Calculated properties

A La_Ba center in BaCuSeTe₂Y (space group Cmcm, orthorhombic) was studied in DD-RSH-CAM, where its E(+/0) - E_VBM equals 1.47 eV and its E_CBM - E(+/0) equals 0.03 eV.
C₁₄H₁₆S₄ (space group P1̄, triclinic) was studied in r2SCAN+rVV10, where its effective mass of holes at 4° to the b-axis equals 1.2 m_e, its hole mass 4° off the a-axis equals 6.0 m_e and its mh* (⊥ ab plane) equals 48 m_e.
GeInSb (space group Cm, monoclinic) was studied in DFT-PBEsol, where its average first-shell bond length around the Ge site equals 3.097 Å.
Within r2SCAN+rVV10, CuAlCl4 (space group Pna21) (at 300 K) is found to have a phononic part of the thermal conductivity of 0.53 W/m·K, a lattice thermal conductivity κ_pure of isotopically pure material of 0.53 W/m·K, a polycrystalline lattice thermal conductivity (100 nm grain size) of 0.46 W/m·K, a lattice thermal diffusivity (D_lat) of 0.33 mm²/s, an isochoric heat capacity per unit volume of 1.59 MJ/(m³ K) and a heat-capacity-weighted anharmonic linewidth (% of frequency) of 7.2.
Bi₂O₉Si₃ (space group P6₃/m, hexagonal) was studied in DFT-HSE06, where its calculated maximum gap around the Fermi energy equals 5.226 eV and its calculated E_LUMO − E_HOMO equals 5.226 eV.
CsFHO₃P (space group P1̄, triclinic) was studied in DFT-r2SCAN, where its bulk modulus equals 17 GPa.
N₃STi₄ (space group P6₃/mmc, hexagonal) was studied in DFT-r2SCAN, where its CIELAB lightness equals 88, its redness (a*) equals -3, its colour coordinate b* equals 18 and its CIELAB chroma equals 18.
Within DFT-HSE06, magnesium cadmium zinc oxide (MgCdZn₂O₄) (space group I4̄m2, tetragonal) (biaxially strained by +3% in the (001) plane) is found to have a calculated band gap Eg of 1.92 eV.
the V-Fe compound V₅Fe (space group Cmmm, orthorhombic) was studied in DFT-r2SCAN, where its principal component of the electric field gradient at the iron site equals 1.94 ×10²¹ V/m² and its EFG asymmetry parameter η at the Fe site equals 0.39.
Within DFT-HSE06, AsCsF₄ (space group P2₁, monoclinic) is found to have a calculated minimum vertical gap between the valence and conduction bands of 6.24 eV and a calculated energy gap including spin-orbit interaction of 6.21 eV.
AlB2-type B₂Mg(101̄1) surface (space group P6/mmm, hexagonal) (slab thickness = 12.7 Å) was studied in DFT-PBEsol, where its density of states N(E) averaged over approximately EF ± 0.2 eV equals 0.258 states/eV per atom.
Within phonons at Γ and the response to a field (r2SCAN), potassium copper niobium selenide (KCu₂NbSe₄) (space group Ama2, orthorhombic) is found to have a low-frequency dielectric constant used as input to AMSET of 12.4 and an effective energy of the polar optical phonons of 10 meV.
Within DFT-PBEsol, anti-rutile NTi₂ (+1.5% [110] uniaxial strain) is found to have a lowest optical-branch frequency at the BZ center (negative for an imaginary mode) of 76.72 cm-1.
Ti2Co6C (space group Fm-3m) was studied in DFT-r2SCAN, where its closest Co–C contact distance equals 1.86 Å and its closest Ti–Co contact distance equals 2.56 Å.
Within PBEsol+DMFT, a neutral Arᵢ center in hafnium titanium iodide (HfTiI₆) (space group P3̄1m, trigonal) (24 atoms/cell) is found to have a largest local d moment surviving at long times in the paramagnet of 1.747 μ_B and a maximum instantaneous local moment of a d shell of 2.039 μ_B.
hafnium ruthenium telluride (HfRuTe) (space group F4̄3m, cubic) was studied in DFT-r2SCAN, where its linear pressure coefficient of Eg equals 50.1 meV/GPa, its calculated volume deformation potential of the band gap aV equals -7.86 eV, its calculated hydrostatic deformation potential of the lowest direct gap (dE/d ln V) equals -7.86 eV and its bulk modulus equals 157 GPa.
a-Si₀.₃₂N₀.₁₈H₀.₅ (density 1.859 g/cm³) was studied in r2SCAN+rVV10 (remark: a learned potential made the glass; this method failed its lab check; its conductivities tend to be low), where its Allen-Feldman thermal conductivity at 100 K equals 0.269 W/m·K, its Allen-Feldman thermal conductivity at 150 K equals 0.353 W/m·K, its Allen-Feldman thermal conductivity at 200 K equals 0.415 W/m·K, its Allen-Feldman thermal conductivity at 250 K equals 0.463 W/m·K, its Allen-Feldman thermal conductivity at 400 K equals 0.562 W/m·K and its Allen-Feldman thermal conductivity at 500 K equals 0.601 W/m·K.
Within DFT-r2SCAN, sodium zinc chloride (NaZnCl₃) (space group R3̄, rhombohedral) is found to have a lowest optical-branch frequency at the BZ center (negative for an imaginary mode) of 73.07 cm-1.
Within PET-MAD-S 1.6 (machine-learned potential), copper silicide (Cu₃Si) (space group Pm3̄m, cubic) is found to have a formation energy of -0.03 eV per atom. When Cu3Si (phase not stated) is measured, the formation enthalpy is -13.6 kJ/mol.
rhodium zinc silicide (Rh₂Zn₂Si) (space group P4/mbm, tetragonal) was studied in DFT-r2SCAN, where its Bader volume averaged over Rh sites equals 18.2 Å3, its Bader volume averaged over Zn sites equals 12.4 Å3 and its Bader volume averaged over Si sites equals 11.4 Å3.
Within DFT-r2SCAN, cubic AlO₃Pr is found to have an ε_inf of 4.41, a refractive index of 2.10, a double refraction of 0.000, a sub-gap reflectivity R of 0.126 and an αel of 6.77 Å³ per formula unit.
Within DFT-r2SCAN, titanium copper carbide (Ti₈CuC₄) (space group C2/m, monoclinic) is found to have a maximum ρλ over the transport axes of 32.5 ×10⁻¹⁶ Ω m².
titanium tungsten oxide (Ti₃WO₈) (space group Immm, orthorhombic) was studied in vdW-DF2 (remark: doubtful: it includes the strain energy of another functional's geometry), where its formation energy equals -3.13 eV per atom.
B₆Ba₃Ge₂O₁₆ (space group P1̄, triclinic) was studied in GW (G0W0 from r2SCAN), where its calculated minimum vertical gap between the valence and conduction bands equals 7.73 eV, its Z(VBM) equals 0.80, its quasi-particle pole strength at the conduction band bottom equals 0.85, its calculated energy gap including spin-orbit interaction equals 7.63 eV and its calculated spin-orbit-corrected direct band-gap energy equals 7.73 eV.